crystal & space group & case & method & remark & result \\
\hline
Cs2KRbAs6 & Fmm2 & - & DFT (LDA) & - & enthalpy of formation -0.48 eV/atom \\
orthorhombic FeInUS₃ & Cmcm & - & DFT-r2SCAN & - & worst-axis ρ0λ 457 ×10⁻¹⁶ Ω m²; spin polarisation of the current -100 % \\
LaTaO₄(001) [P2₁/c]/MnS(100) [Fm3̄m] heterointerface & - & - & r2SCAN+rVV10 with HSE06 band edges & - & band offset VBM(film) − VBM(substrate) -2.74 eV; band offset CBM(film) − CBM(substrate) -0.57 eV \\
AcCuSb2 & P4/nmm & (112) surface & r2SCAN+rVV10 & - & γ_surf 0.93 J/m² \\
monoclinic Al₂Si₂O₇ & C2/m & - & DFT-PBEsol & without LO-TO splitting & ω_max(Γ) 1216 cm-1 \\
Hf8MnPd3 & P4/mmm & - & DFT-r2SCAN & - & enthalpy of formation -0.38 eV/atom \\
trigonal PrCrTeO₆ & P3̄1c & - & r2SCAN+U & - & in-plane electron effective mass m*ab 0.79 mₑ; electron effective mass along [001] 1.1 mₑ \\
tetragonal RuPdIn₂ & P4/mmm & - & DFT-r2SCAN & - & absorptive part ε2 of the interband dielectric function averaged from 800 to 2500 nm 17 \\
trigonal Al₂GaP₃Ge₃S₃ & P31m & - & rVV10 & - & enthalpy of formation -0.48 eV/atom \\
SrLa2O2F4 & I4/mmm & - & DFT-PBEsol & without LO-TO splitting & ω_max(Γ) 551 cm-1 \\
tetragonal Mn₂FeSn & P4/mmm & - & PBEsol+DMFT & - & max. long-lived d moment (PM state) 2.638 μ_B; largest instantaneous d-electron local moment 3.039 μ_B \\
Tl3WO3F3 & R3 & at 8 GPa & DFT-HSE06 & - & relative volume change -16.66 % \\